Within r²SCAN, orthorhombic BaHgZnSb2 in Pnma, orthorhombic is found to have a density of 7.18 g/cm³, an energy above competing phases of 12 meV/atom, a cohesive energy of 2.41 eV/atom and a states at Fermi level of 0.014 per eV per atom.

Experiment gives CsMgCl3 (P63/mmc) a density of 3.07 g/cm³ (hexagonal, CsNiCl3 type, single crystal, directly measured density). Within r2SCAN+rVV10, hexagonal CsMgCl3 in P6_3/mmc, hexagonal is found to have a density of 3.19 g/cm³, an energy above competing phases of -26 meV/atom and a cohesive energy of 3.66 eV/atom.

Within r²SCAN, monoclinic CrAs2O7 in C2, monoclinic is found to have a density of 4.38 g/cm³, an energy above competing phases of 38 meV/atom and a cohesive energy of 4.38 eV/atom.

Within r²SCAN, tetragonal ReGaSi in P4/nmm, tetragonal is found to have a density of 11.56 g/cm³, an energy above competing phases of -47 meV/atom and a cohesive energy of 5.34 eV/atom.

monoclinic Cu14ZnB22O33 in Cm, monoclinic was studied in r²SCAN, where its density equals 3.83 g/cm³, its energy above competing phases equals 69 meV/atom, its cohesive energy equals 6.02 eV/atom and its states at Fermi level equals 0.07 per eV per atom.

cubic CaMgPb in F-43m, cubic was studied in r²SCAN, where its density equals 4.85 g/cm³ and its cohesive energy equals 2.70 eV/atom.

Within r²SCAN, orthorhombic CaHfO3 is found to have a density of 6.97 g/cm³, an energy above competing phases of -38 meV/atom and a cohesive energy of 7.05 eV/atom.

Experiment gives Na2S (Fm-3m) a cohesive energy of 204.7 kcal/mol. Experiment gives Na2S (cubic, Fm-3m) a density of 1.856 g/cm³ (287 K). Within r²SCAN, hexagonal Na2S in P6_3/mmc, hexagonal is found to have a density of 2.15 g/cm³, an energy above competing phases of 97 meV/atom and a cohesive energy of 2.88 eV/atom.

tetragonal TaGeSi in I4mm, tetragonal was studied in PBEsol, where its density equals 10.30 g/cm³, its mean distance to the nearest neighbour equals 2.707 Å, its lattice constant a equals 3.308 Å, its lattice constant c equals 8.295 Å and its mean distance from the Ta site to its 10 nearest neighbours equals 2.726 Å.

Experiment gives BaB2O4 (β, R3c) a density of 3.84 g/cm³ (single crystal, at 273 or 293 K). Within r²SCAN, orthorhombic BaB2O4 in Pbca, orthorhombic is found to have a density of 3.75 g/cm³ and a cohesive energy of 6.57 eV/atom.

monoclinic AcICl3 in P2_1/m, monoclinic was studied in r2SCAN+rVV10, where its density equals 4.72 g/cm³ and its cohesive energy equals 4.16 eV/atom.

tetragonal Zr3Nb4Zn in P4/mmm, tetragonal was studied in r²SCAN, where its density equals 7.62 g/cm³, its energy above competing phases equals 21 meV/atom and its states at Fermi level equals 1.07 per eV per atom.

tetragonal ThPdAs2 in P4/nmm, tetragonal was studied in r²SCAN, where its density equals 9.75 g/cm³, its cohesive energy equals 5.00 eV/atom and its states at Fermi level equals 0.719 per eV per atom.

Within r2SCAN+rVV10, triclinic Cd2B2O5 in P-1, triclinic is found to have a density of 5.22 g/cm³, an energy above competing phases of 7 meV/atom and a cohesive energy of 5.37 eV/atom.

LiHf2Re in Fm-3m was studied in r²SCAN, where its density equals 13.04 g/cm³, its energy above competing phases equals 8 meV/atom, its cohesive energy equals 5.65 eV/atom and its states at Fermi level equals 0.71 per eV per atom.

Within r²SCAN, trigonal PbAl2C2 in P-3m1, trigonal is found to have a density of 6.618 g/cm³, a mean distance to the nearest neighbour of 2.213 Å, a lattice constant a of 3.455 Å, a lattice constant c of 6.921 Å and a mean distance from the Pb site to its 12 nearest neighbours of 3.104 Å.